{"compound": "NiIn₃", "space_group": "Immm", "method": "DFT (LDA)", "cell volume V [Å³]": 158.1, "number of atoms in the cell": 8}
{"compound": "Zr₂WRu₃Si₃", "space_group": "Amm2", "method": "MACE-MPA-0 (machine-learned potential)", "conventional cell volume [Å³]": 274.9, "number of formula units Z": 2, "volume per atom [Å³]": 15.27}
{"compound": "LiMgMnF₆", "space_group": "C2/c", "method": "PBE+U", "unit cell volume (36 atoms) [Å³]": 398.5}
{"compound": "Sc3Ag3ReSe8", "space_group": "R-3m", "method": "DFT (PBEsol)", "volume of the conventional unit cell (hexagonal axes) [Å³]": 984.9, "number of atoms in the cell": 45}
{"compound": "alpha-cristobalite GaPO₄", "method": "hybrid DFT (HSE06)", "unit cell volume [Å³]": 356.6, "number of formula units Z": 4}
{"compound": "Mg₂Hg₃S₅", "space_group": "I4̄m2", "method": "r²SCAN+rVV10", "volume of the conventional unit cell [Å³]": 486.8, "number of formula units Z": 2}
{"compound": "Zn6NSbBi2", "space_group": "Fm-3m", "method": "PET-OMat-S (machine-learned potential)", "unit cell volume [Å³]": 847.7, "number of formula units Z": 4}
{"compound": "Ti₃SnO₈", "space_group": "P2", "method": "SevenNet-0 (machine-learned potential)", "unit cell volume [Å³]": 132.0, "number of formula units Z": 1}
{"compound": "NaSrIn₃P₄", "space_group": "P4̄3m", "method": "RPBE+D3", "volume of the unit cell [Å³]": 252.8, "number of atoms in the cell": 9, "volume per atom [Å³]": 28.09}
{"compound": "Tl₂YScTe₄", "space_group": "P2/m", "method": "r²SCAN+rVV10", "unit-cell volume (Z = 1) [Å³]": 261.0, "volume per atom [Å³]": 32.63}
{"compound": "CuAgSb2", "space_group": "Pm", "method": "DFT (PBEsol)", "cell volume [Å³]": 80.40, "number of atoms in the cell": 4}
{"compound": "Sc₄As₃S", "space_group": "Cmmm", "method": "DFT (r2SCAN)", "unit cell volume (16 atoms) [Å³]": 317.2}
{"compound": "pyrite-type SiP₂", "method": "r²SCAN+D4", "unit cell volume (Z = 4) [Å³]": 185.4, "volume per atom [Å³]": 15.45}
{"compound": "ordered Sn₀.₅Si₀.₅O₂", "space_group": "Cmmm", "method": "DFT (PBE)", "unit cell volume (12 atoms) [Å³]": 122.6, "volume per atom [Å³]": 10.22}
{"compound": "HfAl₂", "space_group": "Fd3̄m", "method": "DFT (r2SCAN)", "unit cell volume (Z = 8) [Å³]": 410.6}
{"compound": "HfZrTi₆Ge₄", "space_group": "Amm2", "method": "PET-OMat-S (machine-learned potential)", "unit cell volume [Å³]": 412.7, "number of atoms in the cell": 24, "volume per atom [Å³]": 17.20}